crystal; functional; remark; result
GaN/Al0.875In0.125N on AlN(0001); HSE06 + spin-orbit coupling; this method failed a lab check: barrier for holes; VBO (GaN − Al0.875In0.125N) 0.542 eV
ZnO/Mg0.1875Cd0.25Zn0.5625O on ZnO(0001); HSE06 + spin-orbit coupling; this method failed a lab check: barrier for holes; VBO (ZnO − Mg0.1875Cd0.25Zn0.5625O) 0.0945 eV
Al0.5Ga0.5As0.4375P0.5625/Zn0.125Cd0.25Mg0.625S on Ge(110); HSE06 + spin-orbit coupling; -; "VBO (Al0.5Ga0.5As0.4375P0.5625 − Zn0.125Cd0.25Mg0.625S) 1.875 eV; calculated band gap Eg of Al0.5Ga0.5As0.4375P0.5625 1.975 eV; calculated band gap Eg of Zn0.125Cd0.25Mg0.625S 3.559 eV"
Pb0.5Ca0.5SnO3/AgNbO3 on SrTiO3(001); a dielectric-dependent hybrid + spin-orbit coupling; -; "VBO (Pb0.5Ca0.5SnO3 − AgNbO3) 0.066 eV; calculated band gap Eg of Pb0.5Ca0.5SnO3 3.514 eV; calculated band gap Eg of AgNbO3 2.178 eV"
InAs/In0.25Al0.75As0.5625Sb0.4375 on InAs0.5P0.5(001); HSE06 + spin-orbit coupling; -; "VBO (InAs − In0.25Al0.75As0.5625Sb0.4375) 0.0373 eV; calculated band gap Eg of InAs 0.315 eV"
Ga0.3125Al0.6875N/AlN on AlN(0001); HSE06 + spin-orbit coupling; this method failed a lab check: barrier for holes; VBO (Ga0.3125Al0.6875N − AlN) 0.279 eV
InAs0.6875Sb0.3125/GaSb on InAs0.6875Sb0.3125(001); HSE06 + spin-orbit coupling; -; "VBO (InAs0.6875Sb0.3125 − GaSb) -0.332 eV; calculated band gap Eg of GaSb 0.329 eV"
PbSnO3/BiScO3 on PbSnO3(001); a dielectric-dependent hybrid + spin-orbit coupling; -; "VBO (PbSnO3 − BiScO3) -0.112 eV; calculated band gap Eg of PbSnO3 3.003 eV; calculated band gap Eg of BiScO3 3.450 eV"
LaY0.75Sc0.25O3/BiIn0.75Sc0.25O3 on BiIn0.75Sc0.25O3(001); a dielectric-dependent hybrid + spin-orbit coupling; -; "VBO (LaY0.75Sc0.25O3 − BiIn0.75Sc0.25O3) -0.747 eV; calculated band gap Eg of LaY0.75Sc0.25O3 6.73 eV; calculated band gap Eg of BiIn0.75Sc0.25O3 3.59 eV"
Ge/Al0.125Ga0.875P0.8125Sb0.1875 on Ge(110); HSE06 + spin-orbit coupling; -; "VBO (Ge − Al0.125Ga0.875P0.8125Sb0.1875) 0.684 eV; calculated band gap Eg of Ge 0.716 eV; calculated band gap Eg of Al0.125Ga0.875P0.8125Sb0.1875 1.688 eV"
Mg0.8125Hg0.1875Te/Ga0.0625In0.9375Sb on InSb(110); HSE06 + spin-orbit coupling; a layer has next to no gap; "VBO (Mg0.8125Hg0.1875Te − Ga0.0625In0.9375Sb) -1.134 eV; calculated band gap Eg of Mg0.8125Hg0.1875Te 1.982 eV; calculated band gap Eg of Ga0.0625In0.9375Sb 0.013 eV"
GaAs/In0.4375Al0.5Ga0.0625P on GaAs(001); HSE06 + spin-orbit coupling; -; "VBO (GaAs − In0.4375Al0.5Ga0.0625P) 0.774 eV; calculated band gap Eg of GaAs 1.304 eV; calculated band gap Eg of In0.4375Al0.5Ga0.0625P 2.164 eV"
BaTi0.75Hf0.25O3/SrSnO3 on BaTi0.75Hf0.25O3(001); a dielectric-dependent hybrid + spin-orbit coupling; -; "VBO (BaTi0.75Hf0.25O3 − SrSnO3) 0.735 eV; calculated band gap Eg of BaTi0.75Hf0.25O3 3.42 eV; calculated band gap Eg of SrSnO3 4.32 eV"
NaNb0.75Ta0.25O3/SrTi0.75Zr0.25O3 on NaNb0.75Ta0.25O3(001); a dielectric-dependent hybrid + spin-orbit coupling; -; "VBO (NaNb0.75Ta0.25O3 − SrTi0.75Zr0.25O3) -0.226 eV; calculated band gap Eg of NaNb0.75Ta0.25O3 3.685 eV; calculated band gap Eg of SrTi0.75Zr0.25O3 3.797 eV"
LaY0.5In0.5O3/SrHfO3 on SrHfO3(001); a dielectric-dependent hybrid + spin-orbit coupling; -; "VBO (LaY0.5In0.5O3 − SrHfO3) 0.525 eV; calculated band gap Eg of LaY0.5In0.5O3 6.269 eV; calculated band gap Eg of SrHfO3 6.437 eV"
GaP0.3125Sb0.6875/InP0.875Sb0.125 on InP(001); HSE06 + spin-orbit coupling; -; "VBO (GaP0.3125Sb0.6875 − InP0.875Sb0.125) 0.523 eV; calculated band gap Eg of InP0.875Sb0.125 0.925 eV"
β-Ga1.75In0.25O3/β-Ga1.5In0.5O3 on β-Ga1.5In0.5O3(001); a dielectric-dependent hybrid + spin-orbit coupling; this method failed a lab check: barrier for holes; VBO (β-Ga1.75In0.25O3 − β-Ga1.5In0.5O3) -0.028 eV
Hg0.4375Zn0.0625Cd0.5Te/Al0.5In0.5Sb on Zn0.0625Cd0.9375Te(110); HSE06 + spin-orbit coupling; -; "VBO (Hg0.4375Zn0.0625Cd0.5Te − Al0.5In0.5Sb) -0.252 eV; calculated band gap Eg of Hg0.4375Zn0.0625Cd0.5Te 0.554 eV; calculated band gap Eg of Al0.5In0.5Sb 0.601 eV"
In0.125Al0.75Ga0.125N/GaN on GaN(0001); HSE06 + spin-orbit coupling; this method failed a lab check: barrier for holes; VBO (In0.125Al0.75Ga0.125N − GaN) -0.368 eV
KNb0.75Ta0.25O3/KSb0.25Nb0.75O3 on SrZr0.5Ti0.5O3(001); a dielectric-dependent hybrid + spin-orbit coupling; -; "VBO (KNb0.75Ta0.25O3 − KSb0.25Nb0.75O3) 0.141 eV; calculated band gap Eg of KNb0.75Ta0.25O3 2.997 eV; calculated band gap Eg of KSb0.25Nb0.75O3 3.150 eV"
PbZrO3/SrSn0.5Hf0.5O3 on SrZrO3(001); a dielectric-dependent hybrid + spin-orbit coupling; -; "VBO (PbZrO3 − SrSn0.5Hf0.5O3) 1.429 eV; calculated band gap Eg of PbZrO3 3.606 eV; calculated band gap Eg of SrSn0.5Hf0.5O3 6.576 eV"
AlSb0.5625P0.4375/Al0.625In0.375As on InP(001); HSE06 + spin-orbit coupling; -; "VBO (AlSb0.5625P0.4375 − Al0.625In0.375As) 0.251 eV; calculated band gap Eg of AlSb0.5625P0.4375 1.367 eV; calculated band gap Eg of Al0.625In0.375As 1.611 eV"